Simulation summary

| crystal | space group | case | theory | result |
|---|---|---|---|---|
| Os₃Mo | Pmmn, #59 | ε_biax = -0.75% in the (100) plane | PBEsol+DMFT | largest long-lived d-shell local moment in the paramagnetic state 0.050 μB; maximum equal-time d-shell moment 1.740 μB; quasiparticle mass enhancement 1/Z 1.018 |
| ScTiAl6 | P4/mmm | - | PBEsol+DMFT | largest long-lived d-shell local moment in the paramagnetic state 0.144 μB; maximum equal-time d-shell moment 1.653 μB; quasiparticle mass enhancement 1/Z 1.070 |
| zinc telluride (ZnTe) | - | vanadium-for-Zn substitution, x_V = 25% | PBEsol+DMFT | largest long-lived d-shell local moment in the paramagnetic state 2.987 μB; maximum equal-time d-shell moment 3.134 μB |
| Al₄Ni₂RuMn | P4/mmm, #123 | - | PBEsol+DMFT | largest long-lived d-shell local moment in the paramagnetic state 2.337 μB; maximum equal-time d-shell moment 2.761 μB |
| D03 GaFe₃ | Fm3̄m, #225 | Mg-for-Fe substitution (Mg_Fe) (next to 8 Fe), 1 in every 24 substituted | PBEsol+DMFT | largest long-lived d-shell local moment in the paramagnetic state 2.388 μB; maximum equal-time d-shell moment 2.652 μB |
| AlCu₂Co₂Ni | Imm2, #44 | same cell size and shape as IrCo₂Cu₂Al | PBEsol+DMFT | largest long-lived d-shell local moment in the paramagnetic state 1.174 μB; maximum equal-time d-shell moment 1.691 μB; quasiparticle mass enhancement 1/Z 3.043 |
| GaCoCr₄S₈ | F4̄3m, #216 | P-for-S substitution (P_S) (next to 1 Co and 3 Cr), 1 in every 32 substituted | PBEsol+DMFT | largest long-lived d-shell local moment in the paramagnetic state 3.262 μB; maximum equal-time d-shell moment 3.462 μB |
| ZrScRh10 | C2/m | - | PBEsol+DMFT | largest long-lived d-shell local moment in the paramagnetic state 0.147 μB; maximum equal-time d-shell moment 1.292 μB; quasiparticle mass enhancement 1/Z 1.211 |